{"formula": "β-tin nitride", "xc": "WC", "unit cell volume (14 atoms) [Å³]": 237.5}
{"formula": "CrMn₂", "sg": "P6₃/mmc", "xc": "DFT (r2SCAN)", "unit cell volume [Å³]": 173.5, "number of formula units Z": 4}
{"formula": "WVSe3Te", "sg": "P3m1", "xc": "rev-vdW-DF2", "volume of the unit cell (Z = 1) [Å³]": 128.6}
{"formula": "Ti₂MoAl", "sg": "Ama2", "xc": "r2SCAN+SOC", "unit-cell volume [Å³]": 255.7, "number of atoms in the cell": 16}
{"formula": "full-Heusler MnRu₂Sn", "xc": "hybrid DFT (HSE06)", "remark": "not the ground state", "unit cell volume [Å³]": 240.3, "number of formula units Z": 4}
{"formula": "La₅Ir₂AgIn₂", "sg": "P4/mbm", "xc": "DFT (r2SCAN)", "cell volume V [Å³]": 575.8, "number of formula units Z": 2}
{"formula": "Cd2BeS2Se", "sg": "Imm2", "xc": "PET-MAD-S 1.6 (machine-learned potential)", "volume of the conventional unit cell [Å³]": 265.5, "number of atoms in the cell": 12}
{"formula": "CdZnPBr", "sg": "R3m", "xc": "rev-vdW-DF2", "unit cell volume (hexagonal axes) [Å³]": 270.0, "number of formula units Z": 3}
{"formula": "Na₂TiSi₄O₁₁", "sg": "I4", "xc": "DFT (r2SCAN)", "unit cell volume (72 atoms) [Å³]": 913.0}
{"formula": "Y₂ZrIr₃", "sg": "P6₃/mmc", "xc": "PET-OMat-S (machine-learned potential)", "conventional cell volume [Å³]": 235.0, "number of formula units Z": 2}
{"formula": "Ag3TeSe", "sg": "R32", "xc": "DFT (r2SCAN)", "cell volume V (hexagonal axes, 30 atoms) [Å³]": 708.3, "volume per atom [Å³]": 23.61}
{"formula": "LaTaO₄ (lanthanum tantalate)", "sg": "P4̄m2", "xc": "DFT (PBEsol)", "cell volume [Å³]": 73.94, "number of atoms in the cell": 6}
{"formula": "W₃Ag", "sg": "P2/m", "xc": "PET-OMAD-S (machine-learned potential)", "unit cell volume [Å³]": 63.42, "number of formula units Z": 1, "volume per atom [Å³]": 15.85}
{"formula": "Sr₂As₂O₂S₃", "sg": "C2/m", "xc": "DFT (r2SCAN)", "volume of the unit cell [Å³]": 367.2, "number of formula units Z": 2, "volume per atom [Å³]": 20.40}
{"formula": "Hf2CN", "sg": "P4/mmm", "xc": "DFT (r2SCAN)", "unit-cell volume [Å³]": 48.12, "number of atoms in the cell": 4}
{"formula": "AlInSe2", "sg": "P4/mmm", "xc": "DFT (PBEsol)", "cell volume [Å³]": 89.34, "number of atoms in the cell": 4}